Ag2ScBSe4 (space group I-4, #82) by r2SCAN meta-GGA -> lowest zone-centre optic mode frequency (negative when imaginary) 24.02 cm-1
Cu2CdSiSe3S (space group Cm, #8), F on the S site, at the chemical potential limit most favorable to the defect by r2SCAN with HSE06 band edges -> formation energy for E_F in the middle of the band gap 1.52 eV
cadmium metaarsenate (space group P-31m, #162) by r2SCAN meta-GGA -> largest ω_LO among the polar modes 773 cm-1
BiSiTe3 (space group R-3, #148), n-type carriers by HSE06+SOC -> absolute Seebeck coefficient S(T = 900 K) at doping level N = 1e+18 cm⁻³ -160 μV K⁻¹, absolute Seebeck coefficient S(T = 900 K) at doping level N = 1e+19 cm⁻³ -278 μV K⁻¹, absolute Seebeck coefficient S(T = 900 K) at doping level N = 1e+20 cm⁻³ -160 μV K⁻¹
Lu17MnAl6O36 (space group P1) by r2SCAN meta-GGA -> G 78 GPa, modulus of elasticity in tension 202 GPa
SrMg3SiN4 (space group Cm, #8) by DFT (PBEsol) -> Hill shear modulus 72.81 GPa, polycrystalline Young's modulus (Hill) 180.7 GPa, ν_H 0.241, polycrystalline longitudinal elastic wave velocity v_l 7.702 km s⁻¹, transverse sound velocity v_t of the polycrystalline aggregate 4.502 km s⁻¹
CuAl3Se5 (space group P1), holes by HSE06+SOC -> peak thermoelectric power factor per relaxation time at 300 K for a thermopower magnitude of 100 μV/K or more 10 ×10¹⁰ W/(m K² s)
NiAl(110) [Pm-3m] contact to Ba3As2O8(01-12) [R-3m] by r2SCAN+rVV10 with HSE06 band edges (remark: this method failed a lab check: a barrier's change between two metals on one substrate) -> n-type Schottky barrier 1.46 eV, p-type Schottky barrier 4.81 eV
Tl2Mg(CO3)2 (space group R-3, #148) by r2SCAN+rVV10 shifted to the HSE06 gap -> direct absorption edge (α = 1 μm⁻¹) 4.52 eV, theoretical onset energy in excess of the band gap E_g 0.94 eV, direct absorption edge (α = 10 μm⁻¹) 4.56 eV, direct-transition absorption coefficient α(589 nm) 0.00 per μm, ideal PCE at 0.5 μm absorber thickness (direct transitions only) 0.0 %
rhodium vanadate (space group Cmcm, #63), 300 K by r2SCAN meta-GGA -> cubic-to-harmonic force ratio in percent at classical thermal displacements 14, 4ph percentage of the scattering rate of heat-carrying modes 3, percent of lattice heat conduction due to interband phonon tunneling 1
CrPtNi3(010) surface (space group C2/m, #12), 5.4-Å-thick slab by r2SCAN meta-GGA -> specific surface energy 2.62 J/m^2
wurtzite BeO (space group P63mc), vacancy of O next to interstitial H by PBE0 -> binding energy for V_O^{2+} + H_i^{+} ⇌ (V_O-H_i)^{3+} (isolated defects minus complex) -1.13 eV, binding energy for V_O^{0} + H_i^{-} ⇌ (V_O-H_i)^{-} (isolated defects minus complex) 0.73 eV, binding energy for V_O^{2-} + H_i^{-} ⇌ (V_O-H_i)^{3-} (isolated defects minus complex) 0.75 eV
CeYN2 (space group R-3m, #166) by r2SCAN meta-GGA -> cell volume per atom 15.5 A^3/atom
HfTiCoIr (space group F-43m, #216) by r2SCAN meta-GGA -> average net Bader charge per Hf atom 1.62 e, average net Bader charge per Ti atom 1.45 e, average net Bader charge per Co atom -0.66 e, average net Bader charge per Ir atom -2.42 e
BaV3O8 (space group P-1, #2) by r2SCAN+U -> enthalpy of formation -2.61 eV atom⁻¹
Ba3CaRu2O9 (space group P63/mmc), neutral O vacancy (next to 2 Ru), 30-atom cell, from the pure elements by DFT (PBEsol) (remark: not the ground state; doubtful) -> formation energy 3.25 eV